| crystal | space group | system | method | remark | highest zone-center phonon [cm-1] |
|---|---|---|---|---|---|
| RbTl(SO4)2 | R32 | - | DFT-r2SCAN | has imaginary modes; without LO-TO splitting | 1262 |
| BaPt4Cd | F-43m | +2% (001) biaxial strain | DFT (LDA) | without LO-TO splitting | 210 |
| α-Ti | P63/mmc | +1% uniaxial strain along [11-20] | MACE-MPA-0 (machine-learned potential) | without LO-TO splitting | 115 |
| Ga2Al2As2O9 | Pbam | - | DFT-r2SCAN | without LO-TO splitting | 933 |
| Y2FeZnC | P4/mmm | uniaxial strain ∥ [110]: +3.6% | DFT-HSE06 | without LO-TO splitting | 690 |
| Y4RuCu3 | P4/mmm | - | PET-OMat-S (machine-learned potential) | without LO-TO splitting | 196 |
| SiTe2 | Fd-3m | - | DFT-r2SCAN | without LO-TO splitting | 319 |
| cubic perovskite RbCaCl3 | - | - | DFT-PBEsol | without LO-TO splitting | 279 |
| GeSi2 | Imma | - | DFT-PBEsol | without LO-TO splitting | 495 |
| Ba2TaNO3 | Cmcm | - | DFT-HSE06 | without LO-TO splitting | 945 |
| Hf2Pd2GaSb | I-42d | - | DFT-r2SCAN | without LO-TO splitting | 211 |
| tavorite-type Fe(SO4)(OH) | C2/c | - | r²SCAN+U | has imaginary modes; without LO-TO splitting | 3684 |